First-principles data

Sr2InGeTe5 (space group Cmc21) by r2SCAN+rVV10 → DOS at the Fermi level 0.31 per eV per atom